Calculated properties

Task: estimate the DFT-r2SCAN result for YFe$_2$Al$_2$C [P4/mmm, no. 123].
Answer: reflectivity for light of wavelength 450 nm 40 %, reflectivity for light of wavelength 550 nm 42 %, reflectivity for light of wavelength 633 nm 47 % and reflectivity for light of wavelength 650 nm 48 %

Task: estimate the band alignment in G0W0 (on r2SCAN's bands) result for a KBa$_3$(CN$_2$)(N$_3$)F$_4$(001) slab [Cmme, no. 67].
Answer: IP (G0W0, most stable surface) 3.78 eV and surface EA (G0W0) -2.32 eV

Task: estimate the r2SCAN+rVV10 result for Y4Te3S [R-3m].
Answer: modulus of rigidity 34.3 GPa, elastic modulus (E) 89.0 GPa, lateral contraction ratio ν 0.30, density 5.95 g/cm3, bulk modulus (K) 73.0 GPa and A$_U$ 2.9

Q: What does PBEsol+DMFT at 600 K with a fixed double counting give for TiMn [Pm$\bar{3}$m, no. 221] (double counting: fixed, bands: pbesol, kelvin: 600)?
A: The relative DMFT spectral weight of the magnetic ions at the poorer gap edge (taken as 0 for no gap or a gap set by a wide band) is 0.00 %.

Task: estimate the DFT-r2SCAN result for LaPt$_4$GaAl$_2$ [R$\bar{3}$m, no. 166].
Answer: d$_{NN}$(Pt–Al) 2.53 Å, d$_{NN}$(Pt–Ga) 2.53 Å and d$_{NN}$(La–Pt) 3.16 Å

Q: What does r2SCAN+rVV10 give for C$_{10}$H$_7$Cu$_3$I$_2$N$_2$S [C2/m, no. 12]?
A: The elastic stiffness C11 is 20.7 GPa, the elastic stiffness C12 is 12.7 GPa, the elastic stiffness C13 is 2.5 GPa, the elastic stiffness C22 is 62.8 GPa, the elastic stiffness C23 is 16.2 GPa and the elastic stiffness C33 is 59.0 GPa.

Q: What does DFT-r2SCAN give for Ca$_3$Pb [Pm$\bar{3}$m, no. 221]?
A: The n(Pb 6s) per atom summed over filled states is 1.8, the lead 6s band centre (filled states only, Fermi level at zero) is -8.01 eV, the n(Pb 6p) per atom summed over filled states is 4.5 and the lead 6p band centre (filled states only, Fermi level at zero) is -1.19 eV.

Q: What does DFT-r2SCAN give for RbSnIO$_6$ [P6$_3$22, no. 182] (temp. 600 K)?
A: The ω at 50% κ$_{ph}$ accumulation (100 nm grains) is 72 cm-1 and the ω at 90% κ$_{ph}$ accumulation (100 nm grains) is 241 cm-1.